Compound & Space group & System & Method & Remark & Theoretical electronic band gap [eV] \\
\hline
Cs2 Ge1 Si1 & C2/c & - & r2SCAN & - & 1.8 \\
LiZr3In4 & P4/mmm & - & PBEsol & - & 0.0 \\
Al1 Mg1 O4 Sc1 & Imma & - & r²SCAN+D3(BJ) & - & 4.9 \\
V5W2Cr & I4/mmm & at 3 GPa & r2SCAN & - & 0.0 \\
Ni10 Se4 Si1 Sn1 & Cmmm & -1.6% strain applied along the [001] axis & N12 & - & 0.0 \\
As1 Bi1 Sb2 Sn2 Zn2 & P1 & +1.2% strain applied along the [001] axis & PBEsol & - & 0.0 \\
Hg0.733Pd0.267Se & F-43m & randomly substituted solid solution & HSE06 & The cell didn't keep the structure that is given, since its atoms moved up to 1.4 Å from their sites and it was strained by 11%, so its values are those of a distorted form & 0.4 \\
B1 F7 Sn2 & Pnma & - & DD-RSH-CAM with spin-orbit coupling & - & 7.2 \\